Task: estimate the r2SCAN meta-GGA result for RbPb2F7 [Cmmm].
Answer: unscreened free-electron (Drude) plasma energy 2.44 eV, unscreened plasma energy (minimum over polarisation directions) 1.56 eV, lowest volume plasmon energy Ep 2.06 eV, interband threshold energy Eib 4.72 eV, optical transparency window width ΔE above the plasmon 2.67 eV and fraction of incident sunlight absorbed by an opaque specimen 67 %

Q: What does r2SCAN meta-GGA give for orthorhombic Mo₁₄NbTa [Cmmm]?
A: The unscreened free-electron (Drude) plasma energy is 7.64 eV, the unscreened plasma energy (minimum over polarisation directions) is 7.43 eV, the lowest volume plasmon energy Ep is 11.12 eV, the Q_LSP (−ε′/ε″) at 633 nm is 0.00, the fraction of incident sunlight absorbed by an opaque specimen is 34 % and the visible light transmittance of a 10 nm film is 14 %.

Task: estimate the r2SCAN meta-GGA result for orthorhombic RhBaAs₂ [Fmm2].
Answer: unscreened free-electron (Drude) plasma energy 2.99 eV, unscreened plasma energy (minimum over polarisation directions) 1.08 eV, lowest volume plasmon energy Ep 11.38 eV, fraction of incident sunlight absorbed by an opaque specimen 56 %, visible light transmittance of a 10 nm film 39 % and spectral width of the indefinite-permittivity range 0.17 eV

Task: estimate the r2SCAN meta-GGA result for hexagonal GaMoVC [P6₃mc].
Answer: unscreened free-electron (Drude) plasma energy 3.93 eV, unscreened plasma energy (minimum over polarisation directions) 1.71 eV, lowest volume plasmon energy Ep 20.12 eV, fraction of incident sunlight absorbed by an opaque specimen 47 %, visible light transmittance of a 10 nm film 23 % and spectral width of the indefinite-permittivity range 0.00 eV

Task: estimate the r2SCAN meta-GGA result for BaPt2 [P6/mmm].
Answer: unscreened free-electron (Drude) plasma energy 1.15 eV, lowest volume plasmon energy Ep 8.37 eV, fraction of incident sunlight absorbed by an opaque specimen 54 %, visible light transmittance of a 10 nm film 24 %, spectral width of the indefinite-permittivity range 0.00 eV and average interband contribution to Im(ε) in the 800–2500 nm range 8.7

Task: estimate the r2SCAN meta-GGA result for rhombohedral Sn₂CuPd₄Sr [R3̄m].
Answer: unscreened free-electron (Drude) plasma energy 5.56 eV, unscreened plasma energy (minimum over polarisation directions) 3.64 eV, lowest volume plasmon energy Ep 11.68 eV, Q_LSP (−ε′/ε″) at 633 nm 0.57, fraction of incident sunlight absorbed by an opaque specimen 34 % and visible light transmittance of a 10 nm film 41 %

Task: estimate the r2SCAN meta-GGA result for monoclinic Rh₃Sr₂As₂ [C2/m].
Answer: unscreened free-electron (Drude) plasma energy 3.15 eV, unscreened plasma energy (minimum over polarisation directions) 0.86 eV, lowest volume plasmon energy Ep 14.03 eV, fraction of incident sunlight absorbed by an opaque specimen 48 %, visible light transmittance of a 10 nm film 32 % and spectral width of the indefinite-permittivity range 0.00 eV

Q: What does r2SCAN meta-GGA give for La3Au2In [P4/mmm]?
A: The unscreened free-electron (Drude) plasma energy is 4.06 eV, the unscreened plasma energy (minimum over polarisation directions) is 4.00 eV, the lowest volume plasmon energy Ep is 11.57 eV, the Q_LSP (−ε′/ε″) at 633 nm is 0.33, the fraction of incident sunlight absorbed by an opaque specimen is 38 % and the visible light transmittance of a 10 nm film is 28 %.

Task: estimate the r2SCAN meta-GGA result for FeCo2Ga4 [I4/mmm].
Answer: unscreened free-electron (Drude) plasma energy 2.93 eV, unscreened plasma energy (minimum over polarisation directions) 2.81 eV, fraction of incident sunlight absorbed by an opaque specimen 44 %, visible light transmittance of a 10 nm film 29 % and average interband contribution to Im(ε) in the 800–2500 nm range 38

Q: What does r2SCAN meta-GGA give for orthorhombic Sn₅Ba [Immm]?
A: The unscreened free-electron (Drude) plasma energy is 5.71 eV, the unscreened plasma energy (minimum over polarisation directions) is 3.59 eV, the lowest volume plasmon energy Ep is 12.13 eV, the Q_LSP (−ε′/ε″) at 633 nm is 0.77, the fraction of incident sunlight absorbed by an opaque specimen is 27 % and the visible light transmittance of a 10 nm film is 21 %.

Task: estimate the r2SCAN meta-GGA result for hexagonal ZnEuGe [P6₃/mmc].
Answer: unscreened free-electron (Drude) plasma energy 2.21 eV, unscreened plasma energy (minimum over polarisation directions) 1.70 eV, lowest volume plasmon energy Ep 12.86 eV, fraction of incident sunlight absorbed by an opaque specimen 55 %, visible light transmittance of a 10 nm film 26 % and spectral width of the indefinite-permittivity range 0.00 eV

Q: What does r2SCAN meta-GGA give for Ti4Ni3Pd [R-3m]?
A: The unscreened free-electron (Drude) plasma energy is 3.49 eV, the lowest volume plasmon energy Ep is 14.42 eV, the fraction of incident sunlight absorbed by an opaque specimen is 42 %, the visible light transmittance of a 10 nm film is 31 %, the spectral width of the indefinite-permittivity range is 0.00 eV and the average interband contribution to Im(ε) in the 800–2500 nm range is 40.